AlLiSiO4 [Imma] by DFT-r2SCAN => B0 207 GPa
TiTa3Al2C2 [P3m1] by SevenNet-l3i5 (machine-learned potential) => formation energy -0.64 eV/atom